Computed values

Compound	Symmetry	Functional	Result
K3NaPu2O9	P-3m1	r2SCAN	Pu–O nearest-neighbor distance 1.91 Å; Na–O nearest-neighbor distance 2.35 Å; K–O nearest-neighbor distance 2.96 Å
Y4As3	R-3m	r2SCAN+rVV10	Y–As nearest-neighbor distance 2.81 Å
PuNb2O8	C2/m	r2SCAN	Pu–O nearest-neighbor distance 1.75 Å; Nb–O nearest-neighbor distance 1.83 Å
SrBeUN3	P2_1/m	r2SCAN	Be–N nearest-neighbor distance 1.67 Å; U–N nearest-neighbor distance 2.22 Å; Sr–N nearest-neighbor distance 2.70 Å
Nb3AsSe3	P6_3/m	r2SCAN	Nb–Se nearest-neighbor distance 2.59 Å; Nb–As nearest-neighbor distance 2.65 Å
Y2B4C	Immm	r2SCAN	B–C nearest-neighbor distance 1.49 Å; shortest B–B distance 1.76 Å; Y–C nearest-neighbor distance 2.41 Å
C22H32CuF2N4O6	P-1	r2SCAN+rVV10	H–O nearest-neighbor distance 1.00 Å; N–H nearest-neighbor distance 1.02 Å; H–C nearest-neighbor distance 1.08 Å; C–O nearest-neighbor distance 1.26 Å; C–F nearest-neighbor distance 1.35 Å; shortest C–C distance 1.38 Å
La3NiZn3	Imm2	r2SCAN	Ni–Zn nearest-neighbor distance 2.52 Å; shortest Zn–Zn distance 2.72 Å; La–Ni nearest-neighbor distance 2.79 Å; La–Zn nearest-neighbor distance 3.11 Å
Ca6Au2P	P2_1/c	r2SCAN	Ca–P nearest-neighbor distance 2.76 Å; Ca–Au nearest-neighbor distance 3.01 Å
CrRuPt2	P4/mmm	r2SCAN	Cr–Ru nearest-neighbor distance 2.71 Å; shortest Pt–Pt distance 2.71 Å
Ti5MoNi4	P4/mmm	r2SCAN	Ti–Ni nearest-neighbor distance 2.58 Å; Ti–Mo nearest-neighbor distance 2.66 Å
YGaI	P-3m1	r2SCAN+rVV10	shortest Ga–Ga distance 2.49 Å; Y–Ga nearest-neighbor distance 2.93 Å; Y–I nearest-neighbor distance 3.12 Å